Computed values

Sc2Sn2O5 (scandium tin oxide) [No. 166] | r2SCAN+rVV10 | total magnetic moment 0.00 μB per formula unit
hulsite (Fe3O2(BO3)) | r2SCAN+U (remark: the magnetic order is undecided) | total magnetic moment 0.00 μB per formula unit
AlTiTaO6 (aluminum titanium tantalum oxide) [No. 3] | r2SCAN meta-GGA | total magnetic moment 0.00 μB per formula unit
MnAu2Ga [Fm-3m] | HSE06 hybrid DFT (remark: another spin order may be lower) | total magnetic moment 4.36 μB per formula unit
Na3Zr4Se7 (sodium zirconium selenide) [No. 146] | r2SCAN meta-GGA | total magnetic moment 0.00 μB per formula unit
Na3MoO3N [No. 31] | DFT (PBE) | total magnetic moment 0.00 μB per formula unit
La3Bi2Ga3O12 (lanthanum bismuth gallium oxide) [No. 230] | r2SCANh | total magnetic moment 0.00 μB per formula unit
Co6IrPt [P4/mmm] | TM (remark: another spin order may be lower) | total magnetic moment 12.05 μB per formula unit
NaTlHfF6 (sodium thallium hafnium fluoride) [No. 129] | r2SCAN meta-GGA | total magnetic moment 0.00 μB per formula unit
U3Si2C2 [I4/mmm] | DFT (PBEsol) | total magnetic moment 3.89 μB per formula unit
TiN [P-6m2] | DFT (PBEsol) | total magnetic moment 0.43 μB per formula unit
Y-Pd-In compound YPd2In4 [No. 123] | r2SCAN meta-GGA | total magnetic moment 0.00 μB per formula unit
AgCu11Cd6Ge5PoTe24 [P1] | HSEsol | total magnetic moment 0.00 μB per formula unit
V-Mn-Co compound V2MnCo [No. 123] | rev-vdW-DF2 | total magnetic moment 1.58 μB per formula unit
CsInSbBr7 [No. 8] | r2SCAN+rVV10 | total magnetic moment 0.00 μB per formula unit
Tl3NbS4 (thallium niobium sulfide) [No. 215] | HSEsol | total magnetic moment 0.00 μB per formula unit
HgWO4 (mercury tungsten oxide) [No. 113] | r2SCANh | total magnetic moment 0.00 μB per formula unit
FrMnBr3 (francium manganese bromide) [No. 194] | DFT (PBEsol) (remark: not the ground state) | total magnetic moment 5.0 μB per formula unit
Ca2MnS3 (calcium manganese sulfide) [No. 12] | DFT (PBEsol) | total magnetic moment 0.00 μB per formula unit
Nb-Cu compound NbCu7 [No. 225] | HISS | total magnetic moment 2.66 μB per formula unit
Ti2CrCN2 [No. 71] | MS-B86bl (remark: another spin order may be lower) | total magnetic moment 2.38 μB per formula unit
Co-Ni-Al compound CoNi3Al4 [No. 229] | DFT (PBEsol) | total magnetic moment 0.80 μB per formula unit
Na2DyReO6 (sodium dysprosium rhenium oxide) [No. 14] | PBE0 (remark: 4f moments left out) | total magnetic moment 0.00 μB per formula unit
KGaI4 [P21/c] | HSEsol | total magnetic moment 0.00 μB per formula unit
LiTi2C (lithium titanium carbide) [No. 166] | DFT (PBEsol) (remark: another spin order may be lower) | total magnetic moment 0.59 μB per formula unit
Mo-Co compound MoCo5 [No. 189] | optB88-vdW | total magnetic moment 3.77 μB per formula unit
LiTlF4 (lithium thallium fluoride) [No. 18] | DFT (PBE) | total magnetic moment 0.00 μB per formula unit
Cs-Li-Pt-Al compound CsLi3Pt8Al16 [No. 166] | r2SCAN meta-GGA | total magnetic moment 0.00 μB per formula unit
KLiCuPO4 [P21] | HSE06 hybrid DFT | total magnetic moment 0.00 μB per formula unit
VSe (vanadium selenide) [No. 194] | SCAN (remark: not the ground state) | total magnetic moment 3.00 μB per formula unit
LiMgAlMo3O12 [No. 148] | HSE06 hybrid DFT | total magnetic moment 0.00 μB per formula unit
Cu2Ga2Te3S [No. 5] | r2SCAN meta-GGA | total magnetic moment 0.00 μB per formula unit